With Boltzmann equation in PET-MAD, on a structure that the potential relaxed and DFT didn't, we obtain for Be₂HfF₈ [I-4] (temperature: 300) a share of the lattice thermal conductivity that is tunnelling between modes at 300 K by the Boltzmann equation in a learned potential of 4 %, a share of the heat-carrying phonons' scattering that is by four-phonon collisions at 300 K by the Boltzmann equation in a learned potential of 5 % and a free path beyond which half of the heat is carried at 300 K by the Boltzmann equation in a learned potential of 57.7 nm. Calculations on La₄O₅Se [P-3m1] (temperature: 300) with Boltzmann equation in PET-MAD, on a structure that the potential relaxed and DFT didn't yield a share of the lattice thermal conductivity that is tunnelling between modes at 300 K by the Boltzmann equation in a learned potential of 12 %, a share of the heat-carrying phonons' scattering that is by four-phonon collisions at 300 K by the Boltzmann equation in a learned potential of 15 % and a free path beyond which half of the heat is carried at 300 K by the Boltzmann equation in a learned potential of 7.3 nm. Calculations on CaIn2Te4 [P4/nbm] (temperature: 300) with Boltzmann equation in PET-MAD, on a structure that the potential relaxed and DFT didn't yield a share of the lattice thermal conductivity that is tunnelling between modes at 300 K by the Boltzmann equation in a learned potential of 14 %, a share of the heat-carrying phonons' scattering that is by four-phonon collisions at 300 K by the Boltzmann equation in a learned potential of 13 % and a free path beyond which half of the heat is carried at 300 K by the Boltzmann equation in a learned potential of 8.8 nm. With Boltzmann equation in PET-MAD, on a structure that the potential relaxed and DFT didn't, we obtain for YSeF [P4/nmm] (temperature: 300) a share of the lattice thermal conductivity that is tunnelling between modes at 300 K by the Boltzmann equation in a learned potential of 7 %, a share of the heat-carrying phonons' scattering that is by four-phonon collisions at 300 K by the Boltzmann equation in a learned potential of 7 % and a free path beyond which half of the heat is carried at 300 K by the Boltzmann equation in a learned potential of 7.6 nm. Calculations on CsBaSb [P6₃/mmc] (temperature: 300) with Boltzmann equation in PET-MAD, on a structure that the potential relaxed and DFT didn't yield a share of the lattice thermal conductivity that is tunnelling between modes at 300 K by the Boltzmann equation in a learned potential of 8 %, a share of the heat-carrying phonons' scattering that is by four-phonon collisions at 300 K by the Boltzmann equation in a learned potential of 12 % and a free path beyond which half of the heat is carried at 300 K by the Boltzmann equation in a learned potential of 11.3 nm. With Boltzmann equation in PET-MAD, on a structure that the potential relaxed and DFT didn't, we obtain for Zn₂Pt₃O₈ [P6₃mc] (temperature: 300) a share of the lattice thermal conductivity that is tunnelling between modes at 300 K by the Boltzmann equation in a learned potential of 3 %, a share of the heat-carrying phonons' scattering that is by four-phonon collisions at 300 K by the Boltzmann equation in a learned potential of 7 % and a free path beyond which half of the heat is carried at 300 K by the Boltzmann equation in a learned potential of 75.1 nm. Calculations on KAg₃O₂ [Ima2] (temperature: 300) with Boltzmann equation in PET-MAD, on a structure that the potential relaxed and DFT didn't yield a share of the lattice thermal conductivity that is tunnelling between modes at 300 K by the Boltzmann equation in a learned potential of 14 %, a share of the heat-carrying phonons' scattering that is by four-phonon collisions at 300 K by the Boltzmann equation in a learned potential of 21 % and a free path beyond which half of the heat is carried at 300 K by the Boltzmann equation in a learned potential of 6.1 nm. Calculations on SrPt3Se4 [P4/m] (temperature: 300) with Boltzmann equation in PET-MAD, on a structure that the potential relaxed and DFT didn't yield a share of the lattice thermal conductivity that is tunnelling between modes at 300 K by the Boltzmann equation in a learned potential of 1 %, a share of the heat-carrying phonons' scattering that is by four-phonon collisions at 300 K by the Boltzmann equation in a learned potential of 9 % and a free path beyond which half of the heat is carried at 300 K by the Boltzmann equation in a learned potential of 33.6 nm.